Calculated properties

Within r²SCAN+SOC, p-type carriers in sanbornite (BaSi2O5) is found to have a maximum PF/τ at 300 K of 18 ×10¹⁰ W/(m K² s), a maximum PF/τ at 600 K of 22 ×10¹⁰ W/(m K² s) and a maximum PF/τ at 900 K of 20 ×10¹⁰ W/(m K² s).

Within r²SCAN+SOC, p-type carriers in wurtzite BeO is found to have a maximum PF/τ at 300 K of 17 ×10¹⁰ W/(m K² s), a maximum PF/τ at 600 K of 45 ×10¹⁰ W/(m K² s) and a maximum PF/τ at 900 K of 71 ×10¹⁰ W/(m K² s).

Within r²SCAN+SOC, p-type carriers in Rh(SO4)F in P-1, triclinic (remark: The undoped crystal's own electrons and holes change the coefficient by 10 μV/K or more up to 10¹⁸ per cm³ at 900 K, and the second set's often at heavier doping and lower temperature too. Those values hang on the gap, and on giving electrons and holes the same relaxation time. r2SCAN usually makes a gap too narrow. HSE06 gives these bands a gap of 3.23 eV) is found to have a maximum PF/τ at 300 K of 15 ×10¹⁰ W/(m K² s), a maximum PF/τ at 600 K of 22 ×10¹⁰ W/(m K² s) and a maximum PF/τ at 900 K of 23 ×10¹⁰ W/(m K² s).

Within r²SCAN+SOC, p-type carriers in Si3As4 in P-43m, cubic (remark: The undoped crystal's own electrons and holes change the coefficient by 10 μV/K or more up to 10¹⁸ per cm³ at 600 K and up to 10¹⁹ at 900 K, and the second set's often at heavier doping and lower temperature too. Those values hang on the gap, and on giving electrons and holes the same relaxation time. r2SCAN usually makes a gap too narrow. HSE06 gives these bands a gap of 0.92 eV) is found to have a maximum PF/τ at 300 K of 39 ×10¹⁰ W/(m K² s), a maximum PF/τ at 600 K of 92 ×10¹⁰ W/(m K² s) and a maximum PF/τ at 900 K of 160 ×10¹⁰ W/(m K² s).

Within r²SCAN+SOC, p-type carriers in antifluorite Mg2Sn (remark: The undoped crystal's own electrons and holes change the coefficient by 10 μV/K or more up to 10¹⁹ per cm³ at 300 K, up to 10²⁰ at 600 K and up to 10²⁰ at 900 K, and the second set's often at heavier doping and lower temperature too. Those values, of which some even have their sign reversed, hang on the gap, and on giving electrons and holes the same relaxation time. r2SCAN usually makes a gap too narrow. HSE06 gives these bands a gap of 0.03 eV) is found to have a maximum PF/τ at 300 K of 7.0 ×10¹⁰ W/(m K² s), a maximum PF/τ at 600 K of 25 ×10¹⁰ W/(m K² s) and a maximum PF/τ at 900 K of 53 ×10¹⁰ W/(m K² s).

Electrons in the conduction band of BaMg2Se3 in Immm, orthorhombic was studied in HSE06+SOC, where its maximum PF/τ at 300 K equals 2.7 ×10¹⁰ W/(m K² s), its maximum PF/τ at 600 K equals 7.4 ×10¹⁰ W/(m K² s) and its maximum PF/τ at 900 K equals 13 ×10¹⁰ W/(m K² s).

Electrons in the conduction band of MgZn2O3 in P-3m1, trigonal was studied in HSE06+SOC, where its maximum PF/τ at 300 K equals 2.2 ×10¹⁰ W/(m K² s), its maximum PF/τ at 600 K equals 6.1 ×10¹⁰ W/(m K² s) and its maximum PF/τ at 900 K equals 11 ×10¹⁰ W/(m K² s).

Within HSE06+SOC, electrons in the conduction band of perovskite BaHfS3 is found to have a maximum PF/τ at 300 K of 16 ×10¹⁰ W/(m K² s), a maximum PF/τ at 600 K of 44 ×10¹⁰ W/(m K² s) and a maximum PF/τ at 900 K of 72 ×10¹⁰ W/(m K² s).